compound  symmetry  case  functional  result
TlCuRhBr₆ (thallium copper rhodium bromide)  C2, monoclinic  -  hybrid DFT (HSE06)  calculated VBM–CBM gap 1.4 eV
intermetallic Ir₃InAl₂ (1 1 0)  P4/mmm, tetragonal  6.3 Å slab  DFT-PBEsol  work function 4.9 eV